Computed values

crystal & symmetry & system & method & remark & result \\
\hline
spinel MgV$_{2}$O$_{4}$ & Fd$\bar{3}$m, cubic & -1.6% [001] uniaxial strain & DFT-PBEsol & not the ground state; without LO-TO splitting & maximum zone-center phonon frequency (no LO-TO splitting) 675 1/cm \\
Li$_{5}$ThP$_{3}$ & Cmcm, orthorhombic & - & r2SCAN shifted to the HSE06 gap & - & computed absorption onset energy minus bandgap 0.63 eV; α at 589 nm (direct transitions only) 11 per μm; ideal solar cell efficiency for a 0.5 μm thick absorber with direct absorption only 12.1 % \\
ScRh$_{5}$Ga$_{4}$ & P4/mmm, tetragonal & - & DFT-r2SCAN & - & volume 14.1 Å3/atom \\
zinc-blende gallium arsenide & F$\bar{4}$3m, cubic & Te–Si complex ($\mathrm{Te_{As}}$–$\mathrm{Si_{Ga}}$) & DFT-r2SCAN & - & binding energy for $\mathrm{Si_{Ga}}^{•}$ + $\mathrm{Te_{As}}^{•}$ ⇌ ($\mathrm{Si_{Ga}}$-$\mathrm{Te_{As}}$)$^{••}$ (positive means attraction) -0.47 eV \\
In$_{2}$GaAlO$_{6}$ & P$\bar{6}$m2, hexagonal & - & SCAN & - & computed band gap E$_{g}$ 2.38 eV \\
Ag$_{3}$Sn$_{2}$Si$_{3}$P$_{6}$ & I$\bar{4}$3m, cubic & - & DFT-r2SCAN & - & average Bader volume per Ag atom 19.3 Å^3; average Bader volume per Sn atom 22.2 Å^3; average Bader volume per Si atom 8.9 Å^3; average Bader volume per P atom 25.5 Å^3 \\
RbLa$_{2}$CuSe$_{4}$ & Cmcm, orthorhombic & - & r2SCAN+SOC & - & valence-band spin-splitting energy 0.00 meV; linear-in-k valence-band spin-splitting parameter 0.00 eV Å; magnitude of the conduction-band spin splitting 0.00 meV; coefficient α of the linear-in-k spin splitting in the conduction band 0.00 eV Å \\
Ba$_{4}$PdTi$_{2}$O$_{10}$ & Cmce, orthorhombic & 600 K & DFT-r2SCAN & - & lattice thermal conductivity 1.2 W/m·K; isotopically pure κ$_{ph}$ 1.2 W/m·K; phonon thermal conductivity for a grain size of 100 nm 1.2 W/m·K; lattice thermal diffusivity (D$_{lat}$) 0.47 mm²/s; ρc_v 2.62 MJ/(m³ K); anharmonic linewidth/frequency (heat-capacity-weighted, %) 6.8 \\